First-principles data

compound & space group & theory & remark & result \\
\hline
BaSrCaFeO6 & I-4m2 & PET-OMat-S (machine-learned potential) & - & unit cell volume (20 atoms) 280.4 Å³ \\
Fe2SeTe & #187 & DFT (PBEsol) & doubtful & unit cell volume 64.35 Å³; number of formula units Z 1; volume per atom 16.09 Å³ \\
BeAl2O4 & Pnma & rVV10 & - & unit cell volume (Z = 4) 236.6 Å³ \\
CoIrSb4C6O6F26 & #1 & r2SCAN+rVV10 & - & unit cell volume (Z = 1) 651.2 Å³; volume per atom 14.80 Å³ \\
ordered CuIn0.5Ga0.5O2 & #164 & BLYP & - & unit cell volume (8 atoms) 108.2 Å³; volume per atom 13.53 Å³ \\
In3Ga3As4Bi2 & #156 & PET-MAD-S 1.6 (machine-learned potential) & - & unit cell volume 343.4 Å³; number of formula units Z 1 \\
Sr4PbTe4Se & Cm & DFT (PBEsol) & - & unit cell volume (Z = 2) 687.6 Å³ \\
AlNiP & #139 & DFT (r2SCAN) & - & unit cell volume 157.3 Å³; number of formula units Z 4; volume per atom 13.11 Å³ \\